ZrVF6 (space group Fm-3m, No. 225) by PBE → unit cell volume (Z = 4) 548.5 Å³
Ga4AlP3Sb2 (space group Cm, No. 8) by LDA → unit cell volume 457.9 Å³, number of formula units Z 2